Compound & Symmetry & Case & Functional & Remark & Result \\
\hline
SrNiRuGa2 & I-4m2 & - & r2SCAN meta-GGA & - & unsigned quadrupole coupling constant (QCC) of Ni 3.68 MHz; highest ν_NQR(Ni) 1.84 MHz; main component V_zz of the EFG tensor at Ru 5.21 ×10²¹ V/m²; quadrupole asymmetry parameter for ruthenium 0.00; unsigned quadrupole coupling constant (QCC) of Ru 58.0 MHz; highest ν_NQR(Ru) 17.4 MHz \\
InI2 & Pnna & - & r2SCAN+rVV10 shifted to the HSE06 gap & - & n_a(589 nm) 2.46; real part of the refractive index for E ∥ b at 589 nm 2.43; refractive index n in the crystallographic c direction at λ = 589 nm 2.42 \\
Hf2ON2 & I4/mmm & nitrogen-site carbon & r2SCAN with HSE06 band edges & - & transition level ε(+2/+1) measured from the VBM 0.11 eV; transition level ε(+2/+1) measured down from the CBM 2.91 eV; transition level ε(+1/0) measured from the VBM 0.52 eV; transition level ε(+1/0) measured down from the CBM 2.51 eV; transition level ε(0/−1) measured from the VBM 1.06 eV; transition level ε(0/−1) measured down from the CBM 1.96 eV \\
ScMg4Cu5 & P4/mmm & - & r2SCAN meta-GGA & - & hyperbolic bandwidth 0.00 eV; interband ε_2 averaged over 800–2500 nm 33 \\
C4Se6 & P21/c & - & PBEsol+D3(BJ)+SOC & - & theoretical electronic band gap 1.1 eV \\
ZrCoP & Pnma & electron carriers & r2SCAN + SOC & The undoped crystal's own electrons and holes change the coefficient by 10 μV/K or more up to 10²⁰ per cm³ at 300 K, up to 10²¹ at 600 K and up to 10²¹ at 900 K, and the second set's often at heavier doping and lower temperature too. Those values hang on the overlap, and on giving electrons and holes the same relaxation time. r2SCAN can close a real gap. HSE06 gives these bands no gap & S at carrier concentration 1e+18 cm⁻³ and T = 900 K -29 uV/K; S at carrier concentration 1e+19 cm⁻³ and T = 900 K -30 uV/K; S at carrier concentration 1e+20 cm⁻³ and T = 900 K -33 uV/K; S at carrier concentration 1e+21 cm⁻³ and T = 900 K -60 uV/K \\
Mo0.58Ti0.16Nb0.12P0.14 glass & - & - & r2SCAN meta-GGA & a learned potential made the glass & constant-volume specific heat (harmonic approximation, 500 K) 0.307 J/g·K; constant-volume specific heat (harmonic approximation, 600 K) 0.310 J/g·K \\
Hf2Zr5B4N4 & R3m & - & r2SCAN meta-GGA & - & mean atomic volume 12 Å³ per atom \\
ScGaO3 & C2/c & for T = 600 K & r2SCAN meta-GGA & - & κ_ph ∥ a 5.9 W/(m K); κ_lat (b axis) 6.6 W/(m K); lattice thermal conductivity along the c axis 8.8 W/(m K) \\
Ca2Rh4CuAs3 & P-4m2 & - & r2SCAN meta-GGA & - & density of states at the Fermi energy 0.58 per eV per atom \\
Ba(OH)2·3H2O & Pnma & p-type carriers & r2SCAN + SOC & The holes are so heavy that they may hop rather than move in bands, which the calculation assumes & S at carrier concentration 1e+18 cm⁻³ and T = 600 K 826 uV/K; S at carrier concentration 1e+19 cm⁻³ and T = 600 K 628 uV/K; S at carrier concentration 1e+20 cm⁻³ and T = 600 K 430 uV/K; S at carrier concentration 1e+21 cm⁻³ and T = 600 K 232 uV/K \\
C10H8Cl2Cu2N2 & P21/c & - & r2SCAN+rVV10 & - & effective mass of electrons in the layer plane 5.5 mₑ; conduction-band density-of-states effective mass 4.4 mₑ; CB effective density of states at room temperature 2.3e+20 per cm³; spacing of the two lowest CBs 0.00 eV; valence-band hole effective mass 16 mₑ; effective mass of holes within the layers 11 mₑ \\
C16H16N2OS & P-1 & - & r2SCAN+rVV10 & - & m_e* at 20° from the (100) plane normal 3.0 mₑ; effective electron mass at 18° to the [011] direction 7.5 mₑ; effective electron mass at 12° to the [11−1] direction 9.8 mₑ \\
Li4IrO5 & I4/m & (110) surface & r2SCAN meta-GGA & - & surface ionization potential 5.2 eV \\
NiRhZnAl & F-43m & - & r2SCAN meta-GGA & metallic, and in good metals electrons carry most of the heat & ratio of bulk to shear moduli (K/G) 4.39; longitudinal speed of sound 5.41 km s⁻¹; transverse sound velocity 2.26 km s⁻¹; average speed of sound 2.56 km s⁻¹; Debye temperature 328 K; κ_L,min 1.0 W/(m K) \\
MoO(HSO4)(SO4) & P21/c & - & r2SCAN+U+rVV10 & - & bulk modulus B 43 GPa \\
Li4CuNCl2 & Immm & - & AM05 & - & wavenumber of the lowest-lying optical phonon at the Brillouin zone centre (negative if imaginary) 106.7 1/cm \\
PbTe2 & I4/mcm & +4.5% shear strain between [110] and [001] & r2SCAN+rVV10 & - & theoretical electronic band gap 0.0 eV \\
IrGe4 & P3121 & germanium-site bismuth (site 2 of 3), 1/24 substitution & r2SCAN+rVV10 & - & substitution energy 0.7 eV \\
CaIn2As2 & R-3m & - & HSE06 + SOC & - & ratio of electrical conductivity to relaxation time at 600 K without doping 0.028 ×10¹⁸ per Ω m s; ratio of electrical conductivity to relaxation time at 900 K without doping 0.23 ×10¹⁸ per Ω m s \\
SrSi6N8 & Imm2 & - & r2SCAN meta-GGA & - & mean on-site force constant Φ_ii of Sr 51 N/m; mean on-site force constant Φ_ii of Si 558 N/m; mean on-site force constant Φ_ii of N 421 N/m \\
As2Te5 & C2/m & holes & HSE06 + SOC & - & S at carrier concentration 1e+18 cm⁻³ and T = 600 K 13 uV/K; S at carrier concentration 1e+19 cm⁻³ and T = 600 K 26 uV/K; S at carrier concentration 1e+20 cm⁻³ and T = 600 K 87 uV/K; S at carrier concentration 1e+21 cm⁻³ and T = 600 K 56 uV/K \\
CdCu6In & P-6m2 & - & PET-OMAD-S (machine-learned potential) & - & bulk modulus B 125 GPa \\
Mg9Zn2O10(OH)F & P21/m & - & r2SCAN+rVV10 & - & energy separation to the next conduction band at the CBM 1.45 eV; closest approach in energy of the top valence band to the next lower band around the VBM 0.14 eV; hole effective mass in the lightest direction 4.92 mₑ; hole effective mass in the heaviest direction 45.9 mₑ; splitting between the spin-up and spin-down valence band maxima 0.00 eV; VB1–VB2 splitting at the VBM 0.23 eV \\
AgZnGaSe3 & Cm & p-type carriers & HSE06 + SOC & - & S at carrier concentration 1e+18 cm⁻³ and T = 600 K 634 uV/K; S at carrier concentration 1e+19 cm⁻³ and T = 600 K 436 uV/K; S at carrier concentration 1e+20 cm⁻³ and T = 600 K 238 uV/K; S at carrier concentration 1e+21 cm⁻³ and T = 600 K 64 uV/K \\
K6MgCl8 & Fm-3m & - & r2SCAN meta-GGA & - & shear modulus G 11 GPa; Young's modulus E 27 GPa \\
alpha-Al2O3 & R-3c & Ca on Al's site & HSE06 hybrid DFT & - & net magnetic moment of the defect with charge +1 2 μ_B; net magnetic moment of the defect with charge 0 1 μ_B; net magnetic moment of the defect with charge -1 0 μ_B \\
Nb6Mo5Rh & Immm & - & r2SCAN meta-GGA & - & unscreened Drude plasma energy 5.45 eV; unscreened plasma energy (minimum over polarisation directions) 5.15 eV; lowest-energy plasmon 10.81 eV; Q_LSP (−ε′/ε″) at 633 nm 0.34; absorptance averaged over the solar spectrum in the opaque limit 33 %; visible light transmittance of a 10 nm film 16 % \\
CaScIn4O8 & R3m & - & r2SCAN meta-GGA & - & mean atomic volume 14 Å³ per atom \\
Ca5Pd2Sn & I4/mcm & - & r2SCAN meta-GGA & - & plasma frequency 2.38 eV; Fermi velocity v_F (rms) 3.21 ×10⁵ m/s; resistivity–mean free path product (ρλ) 30.5 ×10⁻¹⁶ Ω m²; ω_p,min 2.19 eV; highest plasma frequency ω_p in any direction 2.46 eV; best-axis ρλ 29.0 ×10⁻¹⁶ Ω m² \\
NpAsTe & P4/nmm & - & DFT (PBEsol) & - & mean atomic volume 24 Å³ per atom \\
PtGeSe3 & C2/m & - & r2SCAN+rVV10 shifted to the HSE06 gap & - & theoretical absorption onset relative to the band gap 0.65 eV; lowest photon energy with direct absorption coefficient α_dir ≥ 10 μm⁻¹ 2.55 eV; absorption coefficient at 589 nm from direct transitions 1.9 per μm; ideal solar cell efficiency for a 0.5 μm thick absorber with direct absorption only 18.5 % \\